{"compound": "CoCu5", "space_group": "Cmmm, #65", "method": "vdW-DF2", "enthalpy of formation [eV/atom]": 0.10}
{"compound": "Mg4HfAg5", "space_group": "P4/mmm, #123", "method": "r2SCAN meta-GGA", "enthalpy of formation [eV/atom]": -0.15}
{"compound": "BaRh2Ge2As4", "space_group": "Pc", "method": "r2SCAN meta-GGA", "enthalpy of formation [eV/atom]": -0.49}
{"compound": "HfRh3Ge2", "space_group": "P6_3/mmc, #194", "method": "r2SCAN meta-GGA", "enthalpy of formation [eV/atom]": -0.79}
{"compound": "KSmP2S7", "space_group": "P21/c", "method": "r2SCAN meta-GGA", "enthalpy of formation [eV/atom]": -1.07}
{"compound": "SnPbSb2O4ICl", "space_group": "Cm, #8", "system": "m/n superlattice, m = 2, n = 2", "method": "DFT-LDA", "remark": "doubtful: it includes the strain energy of another functional's geometry", "enthalpy of formation [eV/atom]": -1.28}
{"compound": "ScHfP2", "space_group": "P4/mmm", "method": "SevenNet-0 (machine-learned potential)", "enthalpy of formation [eV/atom]": -1.43}
{"compound": "K2MnW3O12", "space_group": "R-3m", "method": "r²SCAN+U", "enthalpy of formation [eV/atom]": -2.19}
{"compound": "InSb3Se6", "space_group": "P2_1/m, #11", "method": "r²SCAN+rVV10", "enthalpy of formation [eV/atom]": -0.38}
{"compound": "ScTaNi2Pt4", "space_group": "Pmm2, #25", "method": "r2SCAN meta-GGA", "enthalpy of formation [eV/atom]": -0.77}
{"compound": "Ir2As2TeSe", "space_group": "P2_1, #4", "method": "vdW-DF2", "enthalpy of formation [eV/atom]": -0.32}
{"compound": "Na2NpSnO6", "space_group": "P21/c", "method": "r²SCAN+U", "enthalpy of formation [eV/atom]": -2.40}